- AgHgVO4 in Imma: r2SCAN+U conventional cell volume (28 atoms) 404.3 Å³
- rhombohedral Ac3BiFe4O12 in #146: r2SCAN+U conventional cell volume (hexagonal axes, Z = 3) 757.2 Å³